Computed values

formula, symmetry, system, functional, zero phonon line (hole capture at charge 0) [eV], relaxation energy (hole capture at charge 0) [eV], emission peak if radiative (hole capture at charge 0) [eV], emission width at 300 K (hole capture at charge 0) [eV]
magnesium chromate, Cmcm, chromium antisite on the magnesium site, r²SCAN with HSE06 band edges, 2.92, 0.32, 2.60, 0.30